crystal & space group & system & method & E$_{strained}$ − E$_{unstrained}$ [meV/atom] & mean in-plane stress σ$_∥$ (positive = tensile) [GPa] \\
\hline
Ba$_2$MgF$_6$ & I4/mmm & -0.75% biaxial strain parallel to (001) & r²SCAN & 0.656 & -0.961 \\